DFT results

Task: estimate the HISS result for Sc2FeSn4Ge2 (space group I4/mmm).
Answer: volume of the conventional unit cell (Z = 2) 373.4 Å³ and volume per atom 20.75 Å³